Formula & Symmetry & Functional & Computed band gap [eV] \\
\hline
BaMg2Bi2O8 & R-3 & DD-RSH-CAM+SOC & 3.81 \\
cristobalite-type BPO4 & I-4 & HSE06 & 9.59 \\